DFT results

| Formula | Space group | Method | Spin contribution to the Fe magnetic moment [Bohr magnetons] | expt. |
|---|---|---|---|---|
| inverse spinel magnesium ferrite | Imma | r²SCAN+rVV10 | 3.79 | MgFe2O4 (spinel, Fd-3m): ordered moment 2.48 μB (for Fe, Fe3+ on octahedral B site, 14 mol% Mg on A sites, neutron diffraction) |